First-principles data

We ran DFT-HSE06 on trigonal Bi$_3$Sb$_2$Se (space group P$\bar{3}$m1) and found that its electronic density of states near the Fermi level (within about 0.2 eV) is 0.548 states/eV per atom.
When monoclinic lithium aluminum tetrafluoride (space group C2/c) is calculated with DFT-r2SCAN, the volume is 11.7 Å3/atom.
We ran DFT-HSE06 on $\mathrm{V_{Ba}}$ in tetragonal ordered BaHf$_{0.5}$Ti$_{0.5}$O$_3$ (space group P4mm) and found that its trap level E$_t$ − E$_v$ (+2/+1) is 0.59 eV and its trap depth E$_c$ − E$_t$ (+2/+1) is 3.47 eV.
We ran BEEF-vdW on orthorhombic MgSc$_3$C (space group Cmmm) (constrained to the MgSc$_3$O lattice) (remark: doubtful: the average over energy may be far from the value at the Fermi level itself, and can even change the other way) and found that its electronic density of states near the Fermi level (within about 0.2 eV) is 1.165 states/eV per atom.
When rhombohedral C$_2$H$_3$O$_3$PPb (space group R$\bar{3}$) is calculated with r²SCAN+rVV10 shifted to the HSE06 gap, the photon energy hν at the 1 per micron onset of direct absorption is 5.25 eV, the calculated onset–gap separation (E$_{onset}$ − E$_{gap}$) is 0.18 eV, the photon energy hν at the 10 per micron onset of direct absorption is 5.52 eV, the direct-transition absorption coefficient α(589 nm) is 0.00 per μm and the ideal PCE at 0.5 μm absorber thickness (direct transitions only) is 0.0 %.
We ran PET-MAD-S 1.6 (machine-learned potential) on monoclinic Hg$_3$PClI$_2$ (space group Pm) and found that its heat of formation is -0.42 eV/atom.
When tetragonal CaPdAl$_2$Ge (space group I4mm) is calculated with DFT-r2SCAN, the heat of formation is -0.74 eV/atom.
When a (111)-oriented D03 Fe$_3$Ga surface (outermost layer half a layer of Fe, subsurface Fe and Ga) is calculated with DFT-r2SCAN, the workfunction is 3.89 eV.
We ran DFT-r2SCAN on CuNbSe2 (space group P63mc) and found that its spectral position of the reflectivity minimum is 480 nm and its reflectivity at the dip is 37 %.
We ran DFT-r2SCAN on monoclinic Pd$_3$Se$_4$ (space group C2/m) and found that its bulk modulus is 61 GPa.
We ran MS1 on tetragonal SiH$_8$ (space group I$\bar{4}$m2) (remark: doubtful) and found that its CBM effective mass is 1.15 m0.
When cubic ordered ZnTe$_{0.25}$Se$_{0.75}$ (space group P$\bar{4}$3m) is calculated with DFT-r2SCAN, the dE_g/dT due to thermal expansion at 300 K is -0.06 meV/K, the zero-point lattice expansion (ZPLE) contribution to the band gap ZPR is -11 meV and the band gap shift at 300 K due to zero-point and thermal lattice expansion is -22 meV.
When triclinic LiCo(PO$_4$)F (space group P$\bar{1}$) is calculated with DFT-HSE06, the largest unsigned sphere-projected magnetic moment among cobalt sites is 3.15 μ_B and the largest unsigned sphere-projected magnetic moment among oxygen sites is 0.13 μ_B.
We ran Meep, on r²SCAN+U with the gap of HSE06 on monoclinic HfVO$_4$ (space group C2/m) and found that its WGP extinction ratio at 365 nm is 1.6 dB and its wire-grid transmittance T at λ = 365 nm is 92 %.
We ran DFT-HSE06 on C on Si's site in amorphous ZrSiO4 (remark: this method missed its lab check; a learned potential made the glass) and found that its σ[ε$_{vert}$(-2→-1) − E$_{VBM}$] over sites is 0.26 eV.
When α-Ga$_2$O$_3$ (0001) contacted by VH$_2$ is calculated with r²SCAN with HSE06 band edges (remark: this method failed its lab check), the Schottky barrier height for electrons is 1.05 eV and the Schottky barrier height for holes is 3.58 eV.
When tetragonal Ti$_2$Ni$_2$InBi (space group I$\bar{4}$2d) is calculated with DFT-r2SCAN, the n(Ti 3d) per atom summed over filled states is 2.9, the centroid of the occupied Ti 3d PDOS (E$_{VBM}$ = 0) is -1.53 eV, the n(Ni 3d) per atom summed over filled states is 8.8, the centroid of the occupied Ni 3d PDOS (E$_{VBM}$ = 0) is -2.16 eV, the n(In 5s) per atom summed over filled states is 1.3 and the centroid of the occupied In 5s PDOS (E$_{VBM}$ = 0) is -5.94 eV.
We ran DFT-r2SCAN on LaPt2CuGa (space group I-4m2) and found that its n(Cu 3d) per atom summed over filled states is 9.7, its centre of gravity of the occupied Cu 3d states with respect to the Fermi energy is -2.66 eV, its n(Ga 4s) per atom summed over filled states is 1.3, its centre of gravity of the occupied Ga 4s states with respect to the Fermi energy is -6.86 eV, its n(Ga 4p) per atom summed over filled states is 2.2 and its centre of gravity of the occupied Ga 4p states with respect to the Fermi energy is -3.70 eV.
We ran DFT-r2SCAN on rhombohedral BaMgAu$_4$In$_2$ (space group R$\bar{3}$m) and found that its bulk modulus is 62 GPa.
We ran DFT (LDA) on Ni2CuZn4 (space group I4/mmm) and found that its volume is 12.6 Å3/atom.
When orthorhombic Y$_2$RhIrZn (space group Imm2) is calculated with DFT-r2SCAN, the 44 component of the elastic stiffness tensor in Voigt notation is 22.4 GPa, the 55 component of the elastic stiffness tensor in Voigt notation is 45.7 GPa and the 66 component of the elastic stiffness tensor in Voigt notation is 40.2 GPa.
When monoclinic Mg$_4$La$_4$N$_4$SO$_3$ (space group Cm) (ε$_{biax}$ = +1.5% in the (001) plane) is calculated with DFT-PBEsol, the volume is 17.4 Å3/atom.
When monoclinic K$_3$CeAc$_2$Se$_6$ (space group C2/m) is calculated with r²SCAN+rVV10, the heat of formation is -2.07 eV/atom.
When $\mathrm{Pb_{Sn}}$ in α-tin(II) oxide (space group P4/nmm) (1/16 substitution) is calculated with r²SCAN+rVV10, the energy of substitution is 0.18 eV.
We ran DFT-r2SCAN on monoclinic TlFeSe$_2$ (space group C2/m) and found that its average iron spin moment with its induced spin polarisation included is 3.96 μ_B.
When half-Heusler TmNiSb is calculated with DFT-r2SCAN, the max. polar LO freq. is 197 1/cm.
We ran r²SCAN with spin–orbit coupling on hexagonal GST147 (space group P$\bar{3}$m1) (remark: The undoped crystal's own electrons and holes change the coefficient by 10 μV/K or more up to 10¹⁸ per cm³ at 300 K, up to 10¹⁹ at 600 K and up to 10²⁰ at 900 K, and the second set's often at heavier doping and lower temperature too. Those values hang on the gap, and on giving electrons and holes the same relaxation time. r2SCAN usually makes a gap too narrow. HSE06 gives these bands a gap of 0.10 eV) and found that its intrinsic electrical conductivity divided by the relaxation time at 600 K is 1.5 ×10¹⁸ per Ω m s and its intrinsic electrical conductivity divided by the relaxation time at 900 K is 3.7 ×10¹⁸ per Ω m s.
We ran DFT-r2SCAN on orthorhombic MgRuCuZn (space group Pmmm) and found that its interband ε$_2$ at 3 eV is 15 and its interband ε$_2$ at 5 eV is 7.4.
We ran PET-OMat-S (machine-learned potential) on orthorhombic ordered Sn$_{0.125}$Ge$_{0.25}$Si$_{0.625}$ (space group Pmm2) (ε$_{biax}$ = -3.6% in the (100) plane) and found that its lowest Γ-point phonon frequency excluding acoustic modes (imaginary reported as negative) is 62.48 1/cm.
We ran WC on wurtzite boron monophosphide and found that its lowest Γ-point phonon frequency excluding acoustic modes (imaginary reported as negative) is 207.2 1/cm.
When monoclinic NaP$_3$O$_8$ (space group C2/m) is calculated with r²SCAN shifted to the HSE06 gap, the photon energy hν at the 1 per micron onset of direct absorption is 7.35 eV, the calculated onset–gap separation (E$_{onset}$ − E$_{gap}$) is 0.69 eV, the photon energy hν at the 10 per micron onset of direct absorption is 8.26 eV, the direct-transition absorption coefficient α(589 nm) is 0.00 per μm and the ideal PCE at 0.5 μm absorber thickness (direct transitions only) is 0.0 %.
We ran r²SCAN+rVV10 on P6$_3$/mmc Ti$_3$Al (10$\bar{1}$0) on a P6$_3$/mmc BN (0001) substrate, fit 2 and found that its shortest nearest-neighbour distance across the interface is 2.25 Å and its interface dipole (ID) is 0.667 eV.